YIn2AlSb4 (I4/mmm) was studied in r²SCAN, where its density equals 6.183 g/cm³, its mean distance to the nearest neighbour equals 2.929 Å, its lattice constant a equals 6.100 Å, its lattice constant c equals 12.02 Å and its mean distance from the Sb site to its first shell of neighbours equals 3.000 Å. orthorhombic ZnTeO₄ (Cmmm, no. 65) was studied in r²SCAN, where its density equals 6.27 g/cm³ and its cohesive energy equals 3.75 eV/atom. orthorhombic Sc₃Ge₇ (scandium germanide) (Cmmm, no. 65) was studied in r²SCAN, where its density equals 5.89 g/cm³, its energy above competing phases equals 83 meV/atom, its cohesive energy equals 4.38 eV/atom and its states at Fermi level equals 0.32 per eV per atom. Within a learned potential, a-Si₃₃.₆Mg₂.₅O₅₂.₄N₁₁.₅ is found to have a density of 2.436 g/cm³, a number density of 73.221 atoms/nm³ and a mean coordination of the cations of 4.032. Within rev-vdW-DF2, tetragonal AsSe (I4/mmm, no. 139) is found to have a density of 5.47 g/cm³, an energy above competing phases of 107 meV/atom and a states at Fermi level of 0.17 per eV per atom. Measurements on AsSe (monoclinic, P21/c) find a density of 4.811 g/cm³. amorphous Ta36Al35Hf29 oxide was studied in r²SCAN+rVV10 (remark: a learned potential made the glass), where its density equals 6.97 g/cm³. amorphous As40Ge13Se39Te8 was studied in r²SCAN+rVV10 (remark: a learned potential made the glass), where its density equals 4.647 g/cm³, its Young's modulus equals 18.9 GPa, its mean coordination equals 2.66, its mean bond length equals 2.460 Å and its formation energy equals -0.0378 eV/atom. hexagonal Y₂ZrNi₃Si₃ (yttrium zirconium nickel silicide) (P6̄m2, no. 187) was studied in r²SCAN, where its density equals 5.73 g/cm³, its energy above competing phases equals 28 meV/atom, its cohesive energy equals 5.50 eV/atom and its states at Fermi level equals 0.68 per eV per atom. Within r²SCAN, TiAg2 (P4/nmm) is found to have a density of 8.49 g/cm³, an energy above competing phases of 12 meV/atom, a cohesive energy of 3.49 eV/atom and a states at Fermi level of 0.53 per eV per atom. Within r²SCAN+rVV10, a-B₂₄.₅Al₁₀Na₉.₂O₅₆.₃ (remark: a learned potential made the glass) is found to have a density of 2.114 g/cm³, a Young's modulus of 35.775 GPa, a mean coordination of the cations of 3.788, a mean bond length of 1.788 Å and a formation energy of -2.671 eV/atom. Within r²SCAN, Lu4Ge3 (I-43d) is found to have a density of 9.63 g/cm³, an energy above competing phases of -18 meV/atom, a cohesive energy of 5.06 eV/atom and a states at Fermi level of 0.07 per eV per atom. Within r²SCAN, cubic UPb₃ intermetallic (Pm3̄m, no. 221) is found to have a density of 12.4 g/cm³. Experimentally, it has a density of 12.98 g/cm³ (AuCu3 type, calculated from X-ray lattice constant). Within r²SCAN, tetragonal LiPN₂ (I4̄2d, no. 122) is found to have a density of 2.95 g/cm³, an energy above competing phases of -213 meV/atom and a cohesive energy of 4.59 eV/atom. Within r²SCAN+rVV10, orthorhombic Sn₄TeS₃ (Pmn2₁, no. 31) is found to have a density of 5.16 g/cm³, an energy above competing phases of 88 meV/atom and a cohesive energy of 3.54 eV/atom. orthorhombic Mg₂GeO₄ (Imma, no. 74) was studied in r²SCAN, where its density equals 4.29 g/cm³, its energy above competing phases equals 7 meV/atom and its cohesive energy equals 5.23 eV/atom. Experiment gives Mg2GeO4 (orthorhombic, Pnma) a density of 4.02 g/cm³. Within r²SCAN, YMg2Ag2 (I4/mmm) (remark: elastically unstable) is found to have a density of 5.30 g/cm³.